First-principles data

- Rb2LaHgF8 [P-1, triclinic]: r2SCAN meta-GGA unit-cell volume 216.1 Å³, number of formula units Z 1
- Hf3Ta4N7 [C2/m, monoclinic]: vdW-DF-C09 unit-cell volume 308.4 Å³, number of atoms in the cell 28
- rock-salt CaS [Fm-3m, cubic]: r2SCAN meta-GGA unit-cell volume 185.6 Å³, number of formula units Z 4
- MoI2 [Cmce]: r2SCAN0 unit-cell volume (Z = 24) 2710 Å³
- InNbF6 [Fm-3m, cubic]: HSE06 hybrid DFT unit-cell volume 848.3 Å³, number of formula units Z 4
- AgHgPO4 [Pc, monoclinic]: r2SCAN meta-GGA unit-cell volume 218.6 Å³, number of atoms in the cell 14
- LaPt2As2 [P4/nmm, tetragonal]: r2SCAN meta-GGA unit-cell volume (Z = 2) 198.2 Å³
- TlAlTe2 [I4/mcm, tetragonal]: r2SCAN meta-GGA unit-cell volume 512.3 Å³, number of atoms in the cell 16, volume per atom 32.02 Å³
- Ta2TiCo9 [P-3m1, trigonal]: MACE-MPA-0 (machine-learned potential) unit-cell volume 144.4 Å³, number of atoms in the cell 12
- SiGe3C2O4 [C2]: MACE-MPA-0+D3(BJ) (machine-learned potential) unit-cell volume 247.9 Å³, number of atoms in the cell 20
- GeSi2 [Imm2]: SevenNet-l3i5 (machine-learned potential) unit-cell volume 257.4 Å³, number of atoms in the cell 12, volume per atom 21.45 Å³
- rutile SnO2: r2SCANh unit-cell volume (Z = 2) 71.70 Å³